compound	space group	system	method	50% quantile of the κ_L-weighted phonon frequency distribution [cm^-1]	90% quantile of the κ_L-weighted phonon frequency distribution [cm^-1]
Li2Cu3(SeO3)2(SeO4)2	C2/c	at T = 300 K	r2SCAN	38	99
BaPt2S3	P41212	at 600 K	r2SCAN	40	370
CaMo2O4	Pmmn	at T = 300 K	r2SCAN+U	74	161
CuAu-ordered CuAlS2	-	at T = 600 K	r2SCAN	45	149
ferroelectric LiNbO3	R3c	at 300 K	r2SCAN	90	235
ZnMoO4	P2/c	at 300 K	r2SCAN	83	342
Na2UTeO7	Ama2	at 300 K	r2SCAN	47	409
Lu3AlO6	Cmc2_1	at T = 600 K	r2SCAN	56	259